V4InC2As (P-6m2), titanium substituting for vanadium (site 2 of 2), 1 in 16 | r2SCAN+rVV10 | electronic DOS in a window of about ±0.4 eV centered on the Fermi energy 0.580 states/eV per atom